Simulation summary

| Compound | Space group | Case | Theory | Remark | Result | experiment |
|---|---|---|---|---|---|---|
| Ca2ScAsS2 | I4/mmm | - | a calculation of effective masses (r2SCAN on HSE06's structure, without spin-orbit coupling) | - | mean hole effective mass m_h* 0.16 m_0; electron DOS mass 0.32 m_0; effective electron mass m_n* in the direction of lowest mass 0.09 m_0; effective electron mass m_n* in the direction of largest mass 6.73 m_0; CB to CB+1 separation ΔE at the CBM k-point 1.39 eV; hole DOS mass 0.44 m_0 | - |
| Mg2Cu | P6222 | - | DFT-r2SCAN | - | D_calc 3.50 g cm⁻³; formation energy ΔE_cp relative to the most competing phases -32 meV/atom; cohesive energy of the solid 2.53 eV per atom; total density of states (TDOS) at E_F 0.32 per eV per atom | - |
| RhNaRb2Br6 | P-3m1, trigonal | - | r2SCAN+rVV10 | - | D_calc 4.11 g cm⁻³; formation energy ΔE_cp relative to the most competing phases 14 meV/atom; cohesive energy of the solid 3.14 eV per atom | - |
| Sn2GeSi | P-4m2 | +1.2% biaxial strain in the (001) plane | DFT-r2SCAN | - | a-axis length 4.345 Å; c lattice constant 6.000 Å; D_calc 4.957 g cm⁻³; ⟨d_NN⟩ 2.633 Å; smallest first-neighbour distance of silicon 2.625 Å; maximum distance from Si to its first-shell neighbors 2.625 Å | - |
| MoFeO4Cl | P4/nmm, tetragonal | - | r2SCAN+rVV10 | - | D_calc 3.69 g cm⁻³; formation energy ΔE_cp relative to the most competing phases 9 meV/atom; cohesive energy of the solid 5.20 eV per atom | - |
| Dy2SF4 | Immm, orthorhombic | - | DFT-PBE | - | D_calc 6.16 g cm⁻³ | - |
| Na2HgO2 | I4/mmm | -1.5% biaxial strain in the (001) plane | PBE+D3(BJ) | doubtful | hole effective mass (harmonic mean over directions) 1.847 m_0 | - |
| SrNi5 | P6/mmm | - | DFT-r2SCAN | - | site magnetic moment (max.) 0.63 Bohr magnetons; J_s 0.36 T; absolute spin polarisation at the Fermi level 71 %; energy of the lowest non-ferromagnetic order relative to the ferromagnetic state 34 meV per magnetic atom | - |
| fluorite CaF2 | - | pressure: 5 GPa | PBE0@PBE | - | calculated bandgap 10.61 eV | CaF2 (fluorite, Fm-3m) at ambient pressure: band gap = 12.2 eV (low temperature) |
| BaTeO3 | R3c, rhombohedral | - | optB86b-vdW | - | E_form -2.06 eV per atom | - |
| ZrGeSb | P4/nmm, tetragonal | - | DFT-r2SCAN | - | transport spin polarization (negative if minority spins dominate) 0.0 %; minimum plasma frequency over all directions 2.34 eV; free-carrier plasma frequency along the direction where it is highest 5.13 eV; ρ × λ 18.8 10⁻¹⁶ Ω m²; ρλ along the best axis 14.0 10⁻¹⁶ Ω m²; product of bulk resistivity and mean free path along the least favourable axis 61.7 10⁻¹⁶ Ω m² | - |
| W9Ce2O27 | Cmmm, orthorhombic | - | DFT-r2SCAN | - | D_calc 7.66 g cm⁻³; formation energy ΔE_cp relative to the most competing phases -4 meV/atom; cohesive energy of the solid 6.63 eV per atom; total density of states (TDOS) at E_F 0.18 per eV per atom | - |
| VCl2·2H2O | P2_1, monoclinic | - | r2SCAN+rVV10 | - | E_form -1.31 eV per atom | - |
| TaO(PO4) | P4/n | - | DFT-r2SCAN | - | magnetization M 0.00 μ_B/atom | - |
| rock-salt YAs | Fm-3m | -1.5% biaxial strain in the (001) plane | DFT-PBE | - | density of states within about 0.2 eV of the Fermi energy 0.112 states/eV per atom; ΔE vs. the undeformed cell 7.260 meV/atom; mean in-plane normal stress in the tension-positive convention -3.243 GPa | - |
| ScCsI3 | P6_3/mmc, hexagonal | - | DFT-r2SCAN | - | magnetization M 0.00 μ_B/atom | - |